| compound | space group | functional | result |
|---|---|---|---|
| TlCd2PaO6 | #146 | DFT-r2SCAN | number of electrons in occupied 6d states per Pa atom 1.7; occupied Pa 6d band centre relative to the VBM -3.16 eV; number of electrons in occupied 5f states per Pa atom 1.5; occupied Pa 5f band centre relative to the VBM -1.67 eV; number of electrons in occupied 2p states per O atom 4.9; occupied O 2p band centre relative to the VBM -1.93 eV |
| Pd8AgGe2 | Immm | DFT-r2SCAN | number of electrons in occupied 4d states per Pd atom 9.4; centroid of the occupied Pd 4d PDOS (EF = 0) -2.70 eV; number of electrons in occupied 4d states per Ag atom 9.8; centroid of the occupied Ag 4d PDOS (EF = 0) -4.34 eV; number of electrons in occupied 4s states per Ge atom 1.4; centroid of the occupied Ge 4s PDOS (EF = 0) -9.35 eV |
| PtInSb | #129 | DFT-r2SCAN | number of electrons in occupied 5s states per Sb atom 1.7; centroid of the occupied Sb 5s PDOS (EF = 0) -9.54 eV; number of electrons in occupied 5p states per Sb atom 3.1; centroid of the occupied Sb 5p PDOS (EF = 0) -4.14 eV |
| SrTa3Se6 | #193 | r2SCAN+rVV10 | number of electrons in occupied 5d states per Ta atom 4.0; centroid of the occupied Ta 5d PDOS (EF = 0) -2.76 eV; number of electrons in occupied 4p states per Se atom 4.5; centroid of the occupied Se 4p PDOS (EF = 0) -3.58 eV |
| PdGa12Al6 | #148 | DFT-r2SCAN | number of electrons in occupied 3p states per Al atom 2.0; centroid of the occupied Al 3p PDOS (EF = 0) -4.41 eV |
| Tl-2234 (TBCCO-2234) | - | r2SCAN+U | number of electrons in occupied 6s states per Tl atom 1.0; occupied Tl 6s band centre relative to the VBM -6.99 eV; number of electrons in occupied 6p states per Tl atom 0.7; occupied Tl 6p band centre relative to the VBM -4.55 eV; number of electrons in occupied 5p states per Ba atom 5.9; occupied Ba 5p band centre relative to the VBM -11.74 eV |
| lead diselenide | #205 | r2SCAN+rVV10 | number of electrons in occupied 6s states per Pb atom 1.9; occupied Pb 6s band centre relative to the VBM -8.14 eV; number of electrons in occupied 6p states per Pb atom 1.7; number of electrons in occupied 4p states per Se atom 4.3; occupied Se 4p band centre relative to the VBM -3.61 eV |
| calcium pentafluoroaluminate | #14 | DFT-r2SCAN | number of electrons in occupied 3p states per Al atom 0.5; occupied Al 3p band centre relative to the VBM -3.18 eV; number of electrons in occupied 2p states per F atom 5.7; occupied F 2p band centre relative to the VBM -1.78 eV |
| Ba2LaAlS5 | Cmc21 | r2SCAN+rVV10 | number of electrons in occupied 3p states per S atom 5.0; occupied S 3p band centre relative to the VBM -1.34 eV |
| C10H11N3O2 | #2 | r2SCAN+rVV10 | number of electrons in occupied 2p states per C atom 2.7; occupied C 2p band centre relative to the VBM -5.01 eV; number of electrons in occupied 1s states per H atom 0.7; occupied H 1s band centre relative to the VBM -5.35 eV; number of electrons in occupied 2p states per O atom 4.4; occupied O 2p band centre relative to the VBM -3.89 eV |
| Ir2Si | #225 | DFT-r2SCAN | number of electrons in occupied 5d states per Ir atom 8.1; centroid of the occupied Ir 5d PDOS (EF = 0) -2.95 eV; number of electrons in occupied 3p states per Si atom 2.7; centroid of the occupied Si 3p PDOS (EF = 0) -5.00 eV |
| PdPt3Si2 | #26 | DFT-r2SCAN | number of electrons in occupied 4d states per Pd atom 9.3; centroid of the occupied Pd 4d PDOS (EF = 0) -3.42 eV; number of electrons in occupied 5d states per Pt atom 9.0; centroid of the occupied Pt 5d PDOS (EF = 0) -4.25 eV; number of electrons in occupied 3p states per Si atom 2.8; centroid of the occupied Si 3p PDOS (EF = 0) -5.31 eV |